{"formula": "Al3LaO6", "sg": "C2/c", "case": "Ti_Al", "xc": "the study of a defect in HSE06 (with r2SCAN's lattice and size correction)", "depth of the defect donor level from the conduction band edge (HSE06 hybrid functional) [eV]": 1.77, "HSE06 acceptor ionisation energy of the defect, measured from the top of the valence band [eV]": 5.48, "min(ET − EV, EC − ET) for the deepest defect level in HSE06 [eV]": 1.77}
{"formula": "triclinic NbS3", "case": "Nb_i", "xc": "the study of a defect in HSE06 (with r2SCAN+rVV10's lattice and size correction)", "depth of the defect donor level from the conduction band edge (HSE06 hybrid functional) [eV]": 0.60, "HSE06 acceptor ionisation energy of the defect, measured from the top of the valence band [eV]": 0.54, "min(ET − EV, EC − ET) for the deepest defect level in HSE06 [eV]": 0.54}